First-principles data

With DFT-LDA, we obtain for Mo₂WSe₆ (No. 12) a density of states within about 0.2 eV of the Fermi energy of 0.558 states/eV per atom.
Calculations on Ag₂Cu₃Al₂ (No. 12) (-3% [001] uniaxial strain) with r2SCAN-L yield a density of states within about 0.2 eV of the Fermi energy of 0.264 states/eV per atom.
With HSE, we obtain for the (111) face of WMo (No. 227) (14.5 Å slab) a density of states within about 0.2 eV of the Fermi energy of 0.338 states/eV per atom.
Calculations on TiF (No. 166) with vdW-DF2 (remark: doubtful: the average over energy may be far from the value at the Fermi level itself, and can even change the other way) yield a density of states within about 0.2 eV of the Fermi energy of 0.354 states/eV per atom and an average Fermi velocity of 1.493 10⁵ m/s.
Calculations on Mg2Sc2Hf (I4/mmm) with r²SCAN yield a density of states within about 0.2 eV of the Fermi energy of 0.743 states/eV per atom.
Calculations on Sc₄ZrLi₅ (No. 123) with BEEF-vdW yield a density of states within about 0.2 eV of the Fermi energy of 1.318 states/eV per atom.
With GGA-PBEsol, we obtain for Ti₂MoGe₆ (No. 21) (lattice fixed to that of V₂MoGe₆) a density of states within about 0.2 eV of the Fermi energy of 0.310 states/eV per atom, a G_Hill of 129.7 GPa, a modulus of elasticity (Hill average) of 314.2 GPa, a Poisson's ratio (Voigt–Reuss–Hill average) of 0.212, a longitudinal wave speed c_L in a polycrystal of 6.650 km/s and a transverse wave speed c_T in a polycrystalline solid of 4.022 km/s.
Calculations on the (110) face of Ca₄PdAg (No. 124) (10.4 Å slab) with DFT-LDA yield a density of states within about 0.2 eV of the Fermi energy of 0.494 states/eV per atom.
With optB86b-vdW, we obtain for Fe2Rh5Pt (I4/mmm) a density of states within about 0.2 eV of the Fermi energy of 0.981 states/eV per atom, a spin polarization ratio near the Fermi energy of 20.88 % and a maximum spin magnetic moment on a single atom of 3.026 μ_B.
Calculations on La2MnFeO6 (R-3) with optB86b-vdW yield a density of states within about 0.2 eV of the Fermi energy of 0.324 states/eV per atom, a spin polarization ratio near the Fermi energy of -99.99 % and a maximum spin magnetic moment on a single atom of 3.459 μ_B.
With LAK, we obtain for HfSi (No. 65) a density of states within about 0.2 eV of the Fermi energy of 0.422 states/eV per atom and an average Fermi velocity of 5.696 10⁵ m/s.
With DFT-LDA, we obtain for Hf₄AuSiC₂ (No. 187) (lattice fixed to that of Ta₄AuSiC₂) a density of states within about 0.2 eV of the Fermi energy of 0.407 states/eV per atom.
With DFT-LDA, we obtain for Ru3Mo3Al2 (R32) a density of states within about 0.2 eV of the Fermi energy of 0.791 states/eV per atom.
Calculations on BaSrCaFeO₆ (No. 216) with mBEEF yield a density of states within about 0.2 eV of the Fermi energy of 0.388 states/eV per atom, a spin polarization ratio near the Fermi energy of -99.93 % and a maximum spin magnetic moment on a single atom of 2.366 μ_B.
Calculations on the (101) face of Ir₄Cu (No. 87) (12.8 Å slab) with DFT-LDA yield a density of states within about 0.2 eV of the Fermi energy of 0.958 states/eV per atom.
Calculations on the (100) face of Ag₃Cu (No. 129) (8.5 Å slab) with vdW-DF-C09 yield a density of states within about 0.2 eV of the Fermi energy of 0.356 states/eV per atom.
With r²SCAN, we obtain for Mn₂Fe₃Pt₂Ni (No. 25) (3 GPa) (remark: not the ground state) a density of states within about 0.2 eV of the Fermi energy of 0.594 states/eV per atom, a spin polarization ratio near the Fermi energy of -49.69 % and a maximum spin magnetic moment on a single atom of 3.885 μ_B.
With HSE12s+SOC, we obtain for In₇Te (No. 225) (remark: doubtful) a density of states within about 0.2 eV of the Fermi energy of 0.406 states/eV per atom.
Calculations on Ga₄AlN₂As₃ (No. 160) with rMS-RPBEl yield a density of states within about 0.2 eV of the Fermi energy of 0.101 states/eV per atom.
With r²SCAN, we obtain for PtNi₇ (No. 187) (+1% [112̄0] uniaxial strain) a density of states within about 0.2 eV of the Fermi energy of 1.510 states/eV per atom, a spin polarization ratio near the Fermi energy of -79.99 % and a maximum spin magnetic moment on a single atom of 0.773 μ_B.
With GGA-PBEsol, we obtain for Hf2CAs (P63/mmc) (+1% biaxial strain in the (0001) plane) a density of states within about 0.2 eV of the Fermi energy of 0.522 states/eV per atom, an elastic strain energy of 2.183 meV/atom and a mean in-plane stress σ_∥ (positive = tensile) of 2.476 GPa.
Calculations on LiSmSe2 (R-3m) with GGA-PBEsol yield a density of states within about 0.2 eV of the Fermi energy of 2.350 states/eV per atom, an average Fermi velocity of 0.551 10⁵ m/s, a spin polarization ratio near the Fermi energy of 99.29 % and a maximum spin magnetic moment on a single atom of 5.204 μ_B.
Calculations on ZrMoIr₆ (No. 123) with r2SCAN+SOC yield a density of states within about 0.2 eV of the Fermi energy of 0.393 states/eV per atom.
With DFT-LDA, we obtain for the (110) face of AuCu (No. 221) (4.3 Å slab) (remark: doubtful) a density of states within about 0.2 eV of the Fermi energy of 0.376 states/eV per atom.